Calculated properties

We ran HSE06 hybrid DFT on orthorhombic Mg2O5Zn3 in Imm2 and found that its conventional cell volume is 237.8 Å³ and its number of formula units Z is 2.
We ran r2SCAN meta-GGA on tetragonal dimolybdenum nitride (Mo2N) in I41/amd and found that its volume of the conventional unit cell is 143.8 Å³ and its number of atoms in the cell is 12.
When cubic GaNb6Sn in Pm-3 is calculated with AM05, the volume of the unit cell (Z = 1) is 141.0 Å³ and the volume per atom is 17.63 Å³.
When cubic Ba2O6ScTa in Fm-3m is calculated with DFT-LDA, the unit cell volume (Z = 4) is 538.2 Å³.
We ran EAM (force field) on cubic CuFePdPt in F-43m and found that its cell volume is 203.6 Å³, its number of atoms in the cell is 16 and its volume per atom is 12.73 Å³.
When CsCl-type MgPd is calculated with LAK, the unit cell volume (2 atoms) is 32.87 Å³ and the volume per atom is 16.43 Å³.
We ran MACE-MPA-0 (machine-learned potential) on BaSeO in Cc (remark: doubtful: it relaxed to a cell whose proportions differ from the given one's by over 8%) and found that its volume of the unit cell is 317.7 Å³ and its number of atoms in the cell is 12.
When monoclinic Al8Au3Y3 in C2/m is calculated with r2SCAN meta-GGA, the cell volume (28 atoms) is 531.7 Å³.